Crystal & Space group & Method & Result \\
\hline
K2PtH4 & I4/mmm & r2SCAN meta-GGA & conventional cell volume 254.4 Å³; number of atoms in the cell 14 \\
rocksalt indium nitride & Fm$\bar{3}$m & DFT (PBEsol) & cell volume V (8 atoms) 99.98 Å³ \\
AgIn2 & I41/amd & r2SCAN meta-GGA & cell volume (12 atoms) 270.0 Å³ \\
Mo$_2$Nb & P$\bar{3}$m1 & PET-OMAD-S (machine-learned potential) & volume of the conventional unit cell (Z = 1) 47.87 Å³ \\